crystal  space group  system  functional  density of electronic states g(E) within roughly 0.2 eV on either side of the Fermi level [states/eV per atom]
TiW6  R-3m  -  HSE12s  0.341
Hf3VSi4  Pmmm  fixed Ti3VSi4 cell  DFT-PBEsol  0.494